Calculated properties

With r2SCAN meta-GGA, we obtain for ilmenite-type sodium metabismuthate a conventional cell volume (hexagonal axes) of 429.9 Å³, a number of formula units Z of 6 and a volume per atom of 14.33 Å³.
With r2SCAN meta-GGA, we obtain for scheelite-type calcium molybdenum oxide [I4<sub>1</sub>/a] a conventional cell volume of 310.8 Å³, a number of atoms in the cell of 24 and a volume per atom of 12.95 Å³.
With DFT (PBE), we obtain for orthorhombic tridymite (silicon(IV) oxide) [C222<sub>1</sub>] a unit cell volume of 355.6 Å³ and a number of atoms in the cell of 24.
With DFT (PBEsol), we obtain for LiAgS [Cmme] a unit cell volume of 222.0 Å³, a number of formula units Z of 4 and a volume per atom of 18.50 Å³.